Calculated properties

| Compound | Symmetry | Case | Method | Remark | Result |
|---|---|---|---|---|---|
| BaAg2SiS4 | I222 | - | r2SCAN meta-GGA | - | high-frequency dielectric constant ε_∞ (r2SCAN) 5.62 |
| Pd3NiAu2 | P4/mmm | alternating spin-up and spin-down (100) planes | DFT (PBEsol) | - | magnetic moment per atom 0.00 μ_B/atom |
| ordered Ga0.5Al0.5O | R-3m | - | HSE06 + SOC | - | intrinsic carrier density at 300 K 2.1e+18 per cm³; intrinsic carrier density at 600 K 1.4e+19 per cm³; intrinsic carrier density at 900 K 3.3e+19 per cm³ |
| Mg4PdCu2 | R-3m | - | r2SCAN meta-GGA | - | absorptive part of the interband relative permittivity at 3 eV 6.5; absorptive part of the interband relative permittivity at 5 eV 3.3 |
| K2WOCl5 | I4mm | - | r²SCAN+U+rVV10 | - | electric field gradient V_zz at O -5.91 ×10²¹ V/m²; EFG asymmetry (O) 0.00; O NQCC (absolute value) 3.66 MHz; highest zero-field quadrupole resonance frequency of the O nuclei 1.10 MHz |
| ordered Rb0.5K0.5N3 | I422 | - | DFT-LDA | - | S-wave velocity of the polycrystalline material 2.264 km s⁻¹; θ_D from elastic constants 301.2 K |
| Sr2Cu3O4Br2 | I4/mmm | temperature: 600 K | r2SCAN meta-GGA | - | median v_g of heat-carrying phonons along the direction of lowest κ 1.7 km s⁻¹; median relaxation time of heat-carrying phonons along the lowest-κ direction 11 ps |
| BeCdSi2P4 | I-4 | - | r2SCAN meta-GGA | signs depend on the cell's orientation | optical-phonon contribution to the Pockels tensor element r63 -0.13 pm/V; optical-phonon contribution to the Pockels tensor element r41 -0.12 pm/V; optical-phonon contribution to the Pockels tensor element r51 -0.01 pm/V; optical-phonon contribution to the Pockels tensor element r13 -0.04 pm/V |